| Formula | Symmetry | Case | Functional | Remark | Result |
|---|---|---|---|---|---|
| Ba2 Cl1 Cs1 S4 Sn1 | P21/c, #14 | - | HSE06 | - | calculated least direct gap 3.79 eV |
| As1 Na1 Ni1 O4 | R-3, #148 | - | r²SCAN+U | - | net magnetic moment 0.00 μB/atom |
| O6 Sc1 Sn1 Sr2 | Fm-3m, #225 | - | r²SCAN | - | interband ε2 (3 eV) 0.01; interband ε2 (5 eV) 0.00 |
| F6 Rh1 Zn1 | P-31c, #163 | - | r²SCAN | - | mean electron effective mass 34.00 m_e |
| N3 P1 V1 | Amm2, #38 | - | r²SCAN | - | Curie temperature 114 K; mean field temperature 372 K; Curie Weiss temperature 372 K; magnon bandwidth 586 meV |
| B2 In1 O6 Sc1 | R-3, #148 | indium-site tin | r²SCAN with HSE06 band edges | - | emission width at 300 K (hole capture at charge -1) 0.76 eV |
| N1 P2 V5 | Pbam, #55 | - | r²SCAN | - | bulk modulus 235 GPa |
| Ag2 Ba1 F8 Si1 | P2/m, #10 | - | r²SCAN | - | calculated least direct gap 2.70 eV |
| SrMnP | P4/nmm | Re substituting for Mn, 1 in 8 | SevenNet-0 (machine-learned potential) | - | substitution energy 0.66 eV |
| VNICl3 | P-1 | at 300 K | r²SCAN+U+rVV10 | - | median speed (heat carriers along the worst direction) 0.88 km/s; median lifetime (heat carriers along the worst direction) 8.7 ps |
| ZnSiSb2 | I-42d | Li on Zn's site | r²SCAN+rVV10 with HSE06 band edges | - | transition level above valence band (0/-1) 0.01 eV; transition level below conduction band (0/-1) 1.16 eV |
| Be1 Li1 P1 | P63/mmc, #194 | - | MACE-MPA-0 (machine-learned potential) | without LO-TO splitting | highest zone-center phonon frequency 532 cm-1 |
| O4 Se1 Te1 | Cc, #9 | interstitial hydrogen, at the allowed chemical potentials that minimize its formation energy | r²SCAN with HSE06 band edges | - | formation energy with Fermi level in mid gap 0.86 eV |
| (110) Nd1 O8 Rb1 W2 surface | C2/c, #15 | top layer O, then 2 O | r²SCAN | - | surface energy 0.70 J/m2 |
| O6 Sb1 U1 Zn1 | P-31c, #163 | 121Sb Mössbauer spectroscopy | r²SCAN | - | isomer shift against InSb (Sb) 8.15 mm/s; quadrupole coupling (Sb) -0.63 mm/s; field gradient Vzz (Sb) 1.44 ×10²¹ V/m²; field gradient's asymmetry (Sb) 0.00 |
| CeAuBr6 | C2/m | - | r²SCAN+rVV10 | - | mean spins with what they induce (Au) 1 μB |
| Ba4 Co1 O10 Ti2 | Cmce, #64 | - | r²SCAN+U | - | volume 14.6 Å³/atom |
| Ba3Rh2Zn4 | C2/m | - | r²SCAN | - | field gradient Vzz (Rh) 3.93 ×10²¹ V/m²; field gradient's asymmetry (Rh) 0.51 |
| Mg1 Ni1 O2 | Fd-3m, #227 | - | r²SCAN+U | - | density 5.18 g/cm³ |
| Ag1 Al2 Cu4 | - | (100) surface slab, approximately 8 Å thick, indexed in the ordered unit cell, with Rh on the outermost Ag sites | GGA-PBEsol | - | work function 4.42 eV |
| ZrO2 | Pca21 | interstitial Ti | r²SCAN with HSE06 band edges | further charges may be stable | transition level above valence band (+4/+3) 2.79 eV; transition level below conduction band (+4/+3) 2.70 eV; transition level above valence band (+3/+2) 3.26 eV; transition level below conduction band (+3/+2) 2.23 eV; transition level above valence band (+2/+1) 3.95 eV; transition level below conduction band (+2/+1) 1.54 eV |
| Al1 Br1 Cl3 Cu1 | P1, #1 | - | r²SCAN+rVV10 | - | hole mass (at 11° from [1−10]) 7.2 m_e; hole mass (at 17° from [110]) 16 m_e; hole mass (at 13° from the normal to the ab plane) 41 m_e |
| Ge4 La2 Pd3 Ru1 | P-4m2, #115 | - | r²SCAN | - | elastic constant (C11) 192 GPa; elastic constant (C12) 82.3 GPa; elastic constant (C13) 103 GPa; elastic constant (C33) 170 GPa; elastic constant (C44) 60.3 GPa; elastic constant (C66) 54.4 GPa |
| La1 Mg1 Si2 | I41/amd, #141 | - | r²SCAN | - | resistivity at 300 K (a) 23 μΩ cm; resistivity at 300 K (c) 56 μΩ cm |